DFT results

## Cd3 Cs2 Te4 in Ibam
r²SCAN+rVV10 results
bulk modulus B: 20 GPa